First-principles data

formula & symmetry & system & theory & maximum dynamically screened moment of a d shell in the paramagnetic state [μ_B] & largest unscreened (instantaneous) d-shell local moment [μ_B] \\
\hline
PdZrF6 & R-3 & at 1.5 GPa & PBEsol+DMFT & 1.846 & 1.885 \\